Computed values

Within r2SCAN, rhombohedral Mg5S4Te (R3m, no. 160) is found to have a cell volume V (hexagonal axes) of 739.4 Å³ and a number of formula units Z of 3. Within PET-MAD-S 1.6+D3(BJ) (machine-learned potential), wurtzite zinc telluride (P6_3mc, no. 186) is found to have a cell volume V (4 atoms) of 111.9 Å³ and a volume per atom of 27.97 Å³. trigonal YbBaP2O6 (P312, no. 149) was studied in r2SCAN+rVV10, where its cell volume V (10 atoms) equals 159.3 Å³. Within r2SCAN, tetragonal Os2ErSi2 (I4/mmm, no. 139) is found to have a cell volume V of 164.4 Å³ and a number of formula units Z of 2. trigonal Ga2ZnRu2Mg (P-3m1, no. 164) was studied in BEEF-vdW, where its cell volume V equals 89.35 Å³ and its number of formula units Z equals 1. ScNbAs2 (P-6m2) was studied in SevenNet-0+D3(BJ) (machine-learned potential), where its cell volume V (8 atoms) equals 148.6 Å³. Within GFN1-xTB (tight binding), In3AlN4 (P3m1) is found to have a cell volume V of 129.0 Å³ and a number of formula units Z of 1. Cr3Mo3Ge2 (R32) was studied in r2SCAN, where its cell volume V (hexagonal axes) equals 323.0 Å³ and its number of atoms in the cell equals 24. wurtzite germanium carbide was studied in WC, where its cell volume V (4 atoms) equals 48.56 Å³ and its volume per atom equals 12.14 Å³. Within HSEsol, tetragonal In2GeTe (I-42d, no. 122) is found to have a cell volume V of 506.1 Å³ and a number of atoms in the cell of 16. CaV2O5 (Pmmn) was studied in r2SCAN, where its cell volume V (16 atoms) equals 199.2 Å³ and its volume per atom equals 12.45 Å³. Within PBE, tetragonal Au2NiO4 (I4_1/a, no. 88) is found to have a cell volume V (Z = 4) of 343.1 Å³. Within PET-MAD-S 1.6 (machine-learned potential), orthorhombic V2AgCuO6 (Immm, no. 71) is found to have a cell volume V (40 atoms) of 390.9 Å³. Ga2AlN2As (Cm) was studied in HISS+SOC, where its cell volume V equals 166.4 Å³ and its number of atoms in the cell equals 12. Within r2SCAN+rVV10, trigonal Sn4Te5 (P-3m1, no. 164) is found to have a cell volume V of 286.3 Å³ and a number of formula units Z of 1. Within rVV10, monoclinic La4AsPI4 (C2/m, no. 12) is found to have a cell volume V (20 atoms) of 726.3 Å³. Within r2SCAN+D3(BJ), triclinic C14H12N2S4 (P-1, no. 2) is found to have a cell volume V (Z = 1) of 348.1 Å³ and a volume per atom of 10.88 Å³. orthorhombic Zn2MgS2Se (F222, no. 22) was studied in PET-OMat-S (machine-learned potential), where its cell volume V (Z = 4) equals 535.0 Å³. Within r2SCAN+D4, monoclinic titanium pyroarsenate (TiAs2O7) (C2, no. 5) is found to have a cell volume V of 251.0 Å³ and a number of formula units Z of 2. Within r2SCAN, monoclinic Cu5Ni2Ru (C2/m, no. 12) is found to have a cell volume V of 186.2 Å³ and a number of atoms in the cell of 16. Within PBEsol, Mn2B (I4/mcm) is found to have a cell volume V of 102.7 Å³ and a number of formula units Z of 4. Within PBEsol, AuCuHgSnS4 (I-4) is found to have a cell volume V of 354.8 Å³, a number of formula units Z of 2 and a volume per atom of 22.18 Å³. orthorhombic TiHfSe4 (Cmmm, no. 65) was studied in r2SCAN, where its cell volume V equals 292.2 Å³, its number of formula units Z equals 2 and its volume per atom equals 24.35 Å³. LiAg3Si2O6 (P21) was studied in r2SCAN+rVV10, where its cell volume V equals 301.2 Å³ and its number of atoms in the cell equals 24. tetragonal Ag2Ti (P4/nmm, no. 129) was studied in OFR2, where its cell volume V (Z = 2) equals 100.7 Å³. monoclinic yttrium carbodiimide (Y2(CN2)3) (C2/m, no. 12) was studied in HSE06, where its cell volume V equals 280.5 Å³ and its number of atoms in the cell equals 22. Within r2SCAN, thortveitite-type calcium pyroarsenate is found to have a cell volume V of 316.8 Å³ and a number of formula units Z of 2. chalcopyrite GaInAs2 was studied in HSE06, where its cell volume V equals 408.5 Å³, its number of atoms in the cell equals 16 and its volume per atom equals 25.53 Å³. Within PBE+D3(BJ)-ATM+SOC, trigonal TaV (P-3m1, no. 164) is found to have a cell volume V (Z = 2) of 63.67 Å³. monoclinic AuAgI4 (P2/c, no. 13) was studied in PBE, where its cell volume V equals 522.7 Å³ and its number of formula units Z equals 2. hexagonal InZn5Ba5 (P-6m2, no. 187) was studied in r2SCAN, where its cell volume V equals 352.1 Å³ and its number of formula units Z equals 1. orthorhombic In2Pb2O5 (Ima2, no. 46) was studied in r2SCAN, where its cell volume V (Z = 4) equals 585.9 Å³.